DFT results

r2SCAN gives Mn2C in Pnnm a unit cell volume (6 atoms) of 63.36 Å³.

rev-vdW-DF2 gives intermetallic HfTa2Al4 in I4/mmm, #139 a unit cell volume of 243.3 Å³, a number of atoms in the cell of 14 and a volume per atom of 17.38 Å³.

PBEsol gives hafnium molybdenum titanium oxide (HfMoTi2O8) in Cmm2, #35 a unit cell volume (24 atoms) of 265.7 Å³ and a volume per atom of 11.07 Å³.

r2SCAN predicts that intermetallic ScZrCo in Cm, #8 has a unit cell volume of 227.5 Å³ and a number of formula units Z of 4.

r2SCAN gives CsClF6 in R-3, #148 a unit cell volume (hexagonal axes) of 413.6 Å³, a number of formula units Z of 3 and a volume per atom of 17.23 Å³.

r2SCAN gives KBrF4 in I4/mcm a unit cell volume (24 atoms) of 421.0 Å³ and a volume per atom of 17.54 Å³.

PBEsol gives intermetallic Ru2RhPt in P3m1, #156 a unit cell volume (Z = 2) of 110.9 Å³ and a volume per atom of 13.86 Å³.

vdW-DF gives intermetallic NbRe in Cmme, #67 a unit cell volume of 135.0 Å³, a number of atoms in the cell of 8 and a volume per atom of 16.88 Å³.